* Ag2AuPS4 (No. 42), electron carriers: HSE06 + spin-orbit coupling 900 K Seebeck coefficient when doped to 1e+18 carriers per cubic centimeter -543 μV/K, 900 K Seebeck coefficient when doped to 1e+19 carriers per cubic centimeter -351 μV/K, 900 K Seebeck coefficient when doped to 1e+20 carriers per cubic centimeter -198 μV/K, 900 K Seebeck coefficient when doped to 1e+21 carriers per cubic centimeter -96 μV/K
* Ga2GeTe (No. 122), electron carriers: r2SCAN + spin-orbit coupling (remark: The undoped crystal's own electrons and holes change the coefficient by 10 μV/K or more up to 10¹⁸ per cm³ at 900 K, and the second set's often at heavier doping and lower temperature too. Those values hang on the gap, and on giving electrons and holes the same relaxation time. r2SCAN usually makes a gap too narrow. HSE06 gives these bands a gap of 1.00 eV) 900 K Seebeck coefficient when doped to 1e+18 carriers per cubic centimeter -481 μV/K, 900 K Seebeck coefficient when doped to 1e+19 carriers per cubic centimeter -368 μV/K, 900 K Seebeck coefficient when doped to 1e+20 carriers per cubic centimeter -213 μV/K
* SrAl2H2 (No. 164), electron carriers: r2SCAN + spin-orbit coupling (remark: The undoped crystal's own electrons and holes change the coefficient by 10 μV/K or more up to 10²⁰ per cm³ at 300 K, up to 10²⁰ at 600 K and up to 10²¹ at 900 K, and the second set's often at heavier doping and lower temperature too. Those values hang on the overlap, and on giving electrons and holes the same relaxation time. r2SCAN can close a real gap. HSE06 gives these bands no gap) 900 K Seebeck coefficient when doped to 1e+18 carriers per cubic centimeter -32 μV/K, 900 K Seebeck coefficient when doped to 1e+19 carriers per cubic centimeter -33 μV/K, 900 K Seebeck coefficient when doped to 1e+20 carriers per cubic centimeter -42 μV/K, 900 K Seebeck coefficient when doped to 1e+21 carriers per cubic centimeter -57 μV/K
* Al2Se3 (No. 9), hole carriers: HSE06 + spin-orbit coupling 900 K Seebeck coefficient when doped to 1e+18 carriers per cubic centimeter 730 μV/K, 900 K Seebeck coefficient when doped to 1e+19 carriers per cubic centimeter 531 μV/K, 900 K Seebeck coefficient when doped to 1e+20 carriers per cubic centimeter 334 μV/K, 900 K Seebeck coefficient when doped to 1e+21 carriers per cubic centimeter 141 μV/K